[r²SCAN+rVV10] SrMg5Bi4 (P-3m1): hole effective mass in the ab plane = 0.90 mₑ, mh* along c = 0.12 mₑ
[DFT-HSE06] Zr₂Ti₂Pd₃PtSi₄ (Fmm2): Pd–neighbour distance averaged over the 8 closest atoms = 2.577 Å
[r²SCAN+rVV10 shifted to the HSE06 gap] Na(H₃PO₄)(HSO₄) (P2₁): direct absorption onset at α = 1 μm⁻¹ = 9.03 eV, calculated optical absorption onset relative to Eg = 1.18 eV, direct absorption onset at α = 10 μm⁻¹ = 9.79 eV, direct contribution to the absorption coefficient at 589 nm = 0.00 per μm, η_max of an ideal 0.5 μm thick solar cell (direct transitions only) = 0.0 %
[r²SCAN+rVV10] double perovskite La₂MgTiO₆: modulus of elasticity in shear = 93 GPa, Young modulus = 234 GPa